Computed values

compound; symmetry; case; functional; remark; result
rhombohedral LaCrO3; -; +3% biaxial strain parallel to (10-10); GGA-PBEsol; doubtful; electron band mass 0.87 m0
CaGaGe3; P2_1/m; -; r2SCAN meta-GGA; metallic, and in good metals electrons carry most of the heat; "K/G 1.44; longitudinal sound velocity v_L 4.78 km s⁻¹; sound velocity v_T (shear mode) 2.87 km s⁻¹; average sound velocity 3.18 km s⁻¹; θ_Debye 335 K; κ_L,min 0.73 W m⁻¹ K⁻¹"
I-42d CuInSe2(110) on F-43m InP(110); -; -; HSE06 hybrid DFT; -; VBM of CuInSe2 relative to InP 0.26 eV
CrAl; P4/nmm; -; MACE-MPA-0 (machine-learned potential); -; "arithmetic mean of the Voigt and Reuss shear moduli 75.39 GPa; aggregate Young's modulus Y (VRH) 191.1 GPa; single-crystal elastic constant C11 256.0 GPa; single-crystal elastic constant C12 94.12 GPa; single-crystal elastic constant C13 95.12 GPa; single-crystal elastic constant C33 172.8 GPa"